Calculated properties

r2SCAN + SOC gives holes in Ga2Se2S in Cc a maximum PF/τ at 300 K of 6.7 ×10¹⁰ W/(m K² s), a maximum PF/τ at 600 K of 17 ×10¹⁰ W/(m K² s) and a maximum PF/τ at 900 K of 23 ×10¹⁰ W/(m K² s).
When VN (B1, Fm-3m) is measured, the formation enthalpy is -217.3 kJ/mol. DFT-r2SCAN predicts that WC-type vanadium(III) nitride has a formation energy per atom of -1.36 eV atom⁻¹.